Calculated properties

Na3AgS2 [Ibam] | r2SCAN | total spin moment: 0.00 μB/formula unit
RbAuSe [Cmcm] | r²SCAN+rVV10 | magnetic moment per formula unit: 0.00 μB
Er3GaS6 [Cmc21] | r2SCAN (remark: 4f moments left out) | total magnetic moment per formula unit: 0.00 μB
Co2AgPd [P2/m] | PBEsol (remark: another spin order may be lower) | net magnetic moment: 3.74 μB per formula unit
BaHf3S6 [C2/m] | PBEsol | magnetic moment per formula unit: 0.00 μB
Cu6CrO8 [C2/m] | r²SCAN+U (remark: the magnetic order is undecided) | total spin moment: 0.00 μB/formula unit
Cs2CuBrCl3 [I4mm] | r²SCAN+rVV10 | magnetic moment: 1.00 μB per formula unit
PbGeTeO6 [P312] | r²SCANh | net moment per formula unit: 0.00 μB
SbNi3O6 [R3] | r2SCAN (remark: another spin order may be lower) | total spin moment per formula unit: 5.0 μB
NbNi4Sn [F-43m] | rev-vdW-DF2 (remark: another spin order may be lower) | net magnetisation per formula unit: 0.82 μB
Eu4Sb2O [I4/mmm] | r2SCAN | magnetic moment per formula unit: 28.00 μB
Co5Os [R32] | optB88-vdW (remark: another spin order may be lower) | total spin moment: 4.42 μB per formula unit
AgBiCr2O8 [I-4] | HSE06+D3 | net moment per formula unit: 0.00 μB
V2WO6 [P42/mnm] | r2SCAN | magnetic moment: 0.00 μB/formula unit
LiZn2ScS4 [P-3m1] | r2SCAN | net magnetic moment: 0.00 μB/formula unit
TiMoPt3Co3 [P-4m2] | LDA (remark: another spin order may be lower) | magnetic moment: 0.85 μB per formula unit
HfTa5N10 [Amm2] | r2SCAN | total spin moment: 0.00 μB per formula unit
CrSbO4 [Cmmm] | r²SCAN+rVV10 | magnetic moment per formula unit: 0.00 μB
L10 FePd | LAK | net moment: 3.42 μB/formula unit
Sn2GeO4 [P-1] | r²SCAN+rVV10 | total magnetic moment per formula unit: 0.00 μB
Cs2GeO2Se [P21/c] | r²SCAN+rVV10 | magnetic moment: 0.00 μB/formula unit
W2MoN5 [P31m] | r2SCAN | magnetic moment: 0.00 μB per formula unit
KCdCrF6 [P-31c] | r²SCAN+U | magnetic moment: 3.00 μB/formula unit
NiFe [I41/amd] | rev-vdW-DF2 | total magnetic moment: 3.28 μB per formula unit
BiTeI [P-3m1] | optB86b-vdW | net magnetic moment: 0.00 μB per formula unit
RbMoBr6 [R-3m] | r²SCAN+U+rVV10 (remark: the magnetic order is undecided) | magnetic moment: 1.00 μB/formula unit
Rb2PdO2 [Immm] | r²SCAN+rVV10 | magnetic moment: 0.00 μB/formula unit
MnGaSi [I4/mmm] | r²SCANh | net moment: 0.00 μB/formula unit
Cs2CaPuBr6 [Fm-3m] | r²SCAN+U | net magnetic moment: 6.0 μB per formula unit
Ni2SnP [Pnma] | r2SCAN | net magnetic moment: 0.00 μB/formula unit
FeRuPd2Ni4B4 [Amm2] | PBEsol (remark: another spin order may be lower) | net magnetic moment: 1.43 μB per formula unit
CuZn2CdO4 [Pm] | PBEsol (remark: another spin order may be lower) | magnetic moment: 0.96 μB per formula unit